DFT results

Compound & Symmetry & Theory & Result \\
\hline
CaNi4Ge6 & I-42m, No. 121 & DFT-r2SCAN & avg. Bader vol. (Ca) 12.9 Å^3; avg. Bader vol. (Ni) 12.7 Å^3; avg. Bader vol. (Ge) 18.1 Å^3 \\
NbMnFeSi & F-43m & DFT-r2SCAN & avg. Bader vol. (Nb) 12.2 Å^3; avg. Bader vol. (Mn) 11.3 Å^3; avg. Bader vol. (Fe) 11.9 Å^3; avg. Bader vol. (Si) 13.4 Å^3 \\
Sc2Pt3CuSi4 & P-4m2, No. 115 & DFT-r2SCAN & avg. Bader vol. (Sc) 11.3 Å^3; avg. Bader vol. (Pt) 25.2 Å^3; avg. Bader vol. (Cu) 12.7 Å^3; avg. Bader vol. (Si) 12.0 Å^3 \\
Sc5CP2 & Pbam, No. 55 & DFT-r2SCAN & avg. Bader vol. (Sc) 12.4 Å^3; avg. Bader vol. (C) 19.4 Å^3; avg. Bader vol. (P) 27.5 Å^3 \\
HfNbZn6 & P4/mmm & DFT-r2SCAN & avg. Bader vol. (Hf) 14.7 Å^3; avg. Bader vol. (Nb) 15.8 Å^3; avg. Bader vol. (Zn) 15.5 Å^3 \\
Y2Zn2Ga & C2/m & DFT-r2SCAN & avg. Bader vol. (Y) 17.7 Å^3; avg. Bader vol. (Zn) 23.8 Å^3; avg. Bader vol. (Ga) 23.7 Å^3 \\
HfNiRhZn & I-4m2 & DFT-r2SCAN & avg. Bader vol. (Hf) 12.5 Å^3; avg. Bader vol. (Ni) 14.0 Å^3; avg. Bader vol. (Rh) 18.6 Å^3; avg. Bader vol. (Zn) 12.5 Å^3 \\
TaBSe & R-3m, No. 166 & r²SCAN+rVV10 & avg. Bader vol. (Ta) 12.1 Å^3; avg. Bader vol. (B) 8.8 Å^3; avg. Bader vol. (Se) 24.2 Å^3 \\
Ba2PdAu & P4/mmm, No. 123 & DFT-r2SCAN & avg. Bader vol. (Ba) 26.8 Å^3; avg. Bader vol. (Pd) 32.3 Å^3; avg. Bader vol. (Au) 34.9 Å^3 \\
TaO2 (tantalum(IV) oxide) & Pbca, No. 61 & DFT-r2SCAN & avg. Bader vol. (Ta) 10.2 Å^3; avg. Bader vol. (O) 12.3 Å^3 \\
Mg(O2)F2 & C2/m, No. 12 & r²SCAN+rVV10 & avg. Bader vol. (Mg) 4.6 Å^3; avg. Bader vol. (O) 14.8 Å^3; avg. Bader vol. (F) 15.5 Å^3 \\
Zn4B2O7 & C2 & DFT-r2SCAN & avg. Bader vol. (Zn) 11.5 Å^3; avg. Bader vol. (B) 1.9 Å^3; avg. Bader vol. (O) 16.5 Å^3 \\